{"compound": "potassium hexafluoroplatinate(IV)", "space_group": "P-3m1", "method": "DFT (PBEsol)", "unit-cell volume (9 atoms) [Å³]": 133.2}
{"compound": "Ga3AlO6", "space_group": "Cm", "method": "hybrid DFT (HSE06)", "unit-cell volume (20 atoms) [Å³]": 203.8}
{"compound": "Ru2NiSn3", "space_group": "Cmmm", "method": "vdW-DF-cx", "unit-cell volume (Z = 2) [Å³]": 227.7}
{"compound": "PbSi2N4", "space_group": "Pm", "method": "DFT (PBEsol)", "unit-cell volume [Å³]": 170.2, "number of formula units Z": 2}
{"compound": "HfVAs", "space_group": "Pnma", "method": "DFT (r2SCAN)", "unit-cell volume [Å³]": 193.8, "number of formula units Z": 4}
{"compound": "InTlF6", "space_group": "R-3", "method": "DFT-LDA", "unit-cell volume (hexagonal axes) [Å³]": 322.0, "number of formula units Z": 3, "volume per atom [Å³]": 13.42}
{"compound": "LiTaRuSi", "space_group": "F-43m", "method": "DFT (r2SCAN)", "unit-cell volume (Z = 4) [Å³]": 216.8, "volume per atom [Å³]": 13.55}
{"compound": "CsLiBeBr4", "space_group": "P21/m", "method": "r2SCAN+rVV10", "unit-cell volume [Å³]": 398.4, "number of formula units Z": 2}
{"compound": "Ni2MnCu", "space_group": "C2/c", "method": "HISS", "remark": "not the ground state; doubtful", "unit-cell volume (Z = 4) [Å³]": 212.5}
{"compound": "B2 WMo", "space_group": "Pm-3m", "method": "DFT (r2SCAN)", "unit-cell volume [Å³]": 31.52, "number of formula units Z": 1}
{"compound": "Fe6IrGe", "space_group": "P4/mmm", "method": "DFT (r2SCAN)", "unit-cell volume (Z = 1) [Å³]": 100.6}
{"compound": "MnCoB2", "space_group": "I-4m2", "method": "SevenNet-l3i5 (machine-learned potential)", "unit-cell volume [Å³]": 128.2, "number of formula units Z": 4}
{"compound": "full-Heusler Rh2MnSn", "method": "DFT (r2SCAN)", "unit-cell volume [Å³]": 245.0, "number of formula units Z": 4, "volume per atom [Å³]": 15.31}
{"compound": "ScNi2P", "space_group": "Pnma", "method": "DFT (PBE)", "unit-cell volume [Å³]": 212.0, "number of atoms in the cell": 16, "volume per atom [Å³]": 13.25}
{"compound": "Si5C4Ge", "space_group": "Imm2", "method": "TPSS", "unit-cell volume [Å³]": 238.0, "number of formula units Z": 2, "volume per atom [Å³]": 11.90}
{"compound": "2H-niobium disulfide", "method": "DFT-LDA", "unit-cell volume [Å³]": 106.0, "number of atoms in the cell": 6}
{"compound": "FeRh3Ga4", "space_group": "P4/mmm", "method": "DFT (r2SCAN)", "unit-cell volume (8 atoms) [Å³]": 106.8}
{"compound": "MoW3Ir2Ni2", "space_group": "Fmm2", "method": "DFT (r2SCAN)", "unit-cell volume [Å³]": 449.1, "number of atoms in the cell": 32}
{"compound": "Cu2CoIrS4", "space_group": "Pm", "method": "PET-OMat-S (machine-learned potential)", "unit-cell volume (Z = 1) [Å³]": 139.4, "volume per atom [Å³]": 17.43}
{"compound": "Ru2NiCuAl2", "space_group": "P4mm", "method": "MACE-MPA-0 (machine-learned potential)", "unit-cell volume [Å³]": 154.9, "number of atoms in the cell": 12}
{"compound": "CsRbLi2Cd2Te4", "space_group": "C222", "method": "hybrid DFT (HSE06)", "unit-cell volume [Å³]": 675.4, "number of atoms in the cell": 20}
{"compound": "PtIrGeSi", "space_group": "Pm", "method": "SevenNet-l3i5 (machine-learned potential)", "unit-cell volume [Å³]": 126.1, "number of atoms in the cell": 8}
{"compound": "kesterite copper cadmium germanium selenide", "method": "PET-OMat-S (machine-learned potential)", "unit-cell volume [Å³]": 383.4, "number of formula units Z": 2, "volume per atom [Å³]": 23.96}
{"compound": "HoPdPb", "space_group": "P-62m", "method": "DFT (r2SCAN)", "unit-cell volume [Å³]": 201.2, "number of formula units Z": 3, "volume per atom [Å³]": 22.36}
{"compound": "RbCdIrBr6", "space_group": "P312", "method": "MACE-MPA-0+D3(BJ) (machine-learned potential)", "unit-cell volume [Å³]": 311.6, "number of atoms in the cell": 9}
{"compound": "Ba2Ca2Zn3As3F5", "space_group": "P4/nmm", "method": "DFT (r2SCAN)", "unit-cell volume [Å³]": 561.0, "number of formula units Z": 2, "volume per atom [Å³]": 18.70}
{"compound": "Sn2NF4Br", "space_group": "Pmmm", "method": "DFT-LDA", "unit-cell volume (Z = 1) [Å³]": 164.5, "volume per atom [Å³]": 20.57}
{"compound": "Au3RhCl6", "space_group": "R-3", "method": "DFT (r2SCAN)", "unit-cell volume (hexagonal axes, 30 atoms) [Å³]": 708.9, "volume per atom [Å³]": 23.63}
{"compound": "vacancy-ordered double perovskite cesium tin(IV) chloride", "space_group": "Fm-3m", "method": "DFT-LDA", "unit-cell volume (36 atoms) [Å³]": 963.3, "volume per atom [Å³]": 26.76}
{"compound": "La3YMg2Hf2O12", "space_group": "P1", "method": "DFT (r2SCAN)", "unit-cell volume (Z = 1) [Å³]": 258.2}
{"compound": "NiMnSc2O6", "space_group": "P21/c", "method": "r2SCAN+U", "unit-cell volume [Å³]": 197.2, "number of atoms in the cell": 20}
{"compound": "YSc4N5", "space_group": "Immm", "method": "DFT (r2SCAN)", "unit-cell volume (20 atoms) [Å³]": 242.6}